First-principles data

We ran WC on a bismuth atom occupying a niobium lattice site (12-fold site) in tetragonal Nb5Te4 (space group I4/m, no. 87) (sublattice concentration 1/15) and found that its density of states within about 0.4 eV of the Fermi level is 0.516 states/eV per atom.
When orthorhombic SrAuIn (space group Pnma, no. 62) is calculated with r2SCAN+rVV10, the volume is 25.8 Å³/atom.
We ran r2SCAN+U on monoclinic CaFeF5 (space group P2_1/c, no. 14) and found that its mean phonon frequency (Ca) is 224 cm-1, its mean phonon frequency (Fe) is 287 cm-1 and its mean phonon frequency (F) is 276 cm-1.
When tetragonal Ca2NiRh4As3 (space group P-4m2, no. 115) is calculated with r²SCAN, the bulk modulus is 136 GPa.
We ran r²SCAN on MgCuP (space group F-43m) and found that its energy above hull is 57 meV/atom, its cohesive energy is 3.45 eV/atom and its density is 4.05 g/cm³.
When K2CdZn2Te4 (space group C2/m) is calculated with r2SCAN+rVV10, the electron effective mass is 0.61 m_e.
We ran HSE12s on trigonal GaB3N3As (space group P3m1, no. 156) (remark: doubtful) and found that its theoretical band gap is 0.42 eV.
We ran r²SCAN on trigonal Ba2PdSn6 (space group P-3m1, no. 164) and found that its electrons per atom (filled shells, Ba 5p) is 6.0, its band centre from the Fermi level (filled shells, Ba 5p) is -14.14 eV, its electrons per atom (filled shells, Pd 4d) is 9.4, its band centre from the Fermi level (filled shells, Pd 4d) is -3.37 eV, its electrons per atom (filled shells, Sn 5s) is 1.6 and its band centre from the Fermi level (filled shells, Sn 5s) is -7.03 eV.
We ran r2SCAN with HSE06 band edges on a native vanadium interstitial in zircon-type lutetium orthovanadate (space group I4_1/amd, no. 141) (under the most favorable growth conditions for the defect) and found that its formation energy with Fermi level in mid gap is -0.34 eV.
When monoclinic TiSn9O20 (space group C2/m, no. 12) is calculated with r²SCAN, the electron Frohlich coupling is 1.18, the electron polaron binding is 87 meV, the electron polaron mass is 0.33 m_e, the hole Frohlich coupling is 2.84, the hole polaron binding is 215 meV and the hole polaron mass is 2.8 m_e.
When cubic MgB12 (magnesium dodecaboride) (space group Fm-3m, no. 225) is calculated with r²SCAN, the electron effective mass is 0.25 m_e.
We ran GGA-PBEsol on chalcostibite copper antimony disulfide (space group Pnma, no. 62) (-2.4% biaxial strain parallel to (001), zero out-of-plane strain) and found that its lowest optical phonon at the zone centre (negative if imaginary) is 27.63 cm⁻¹.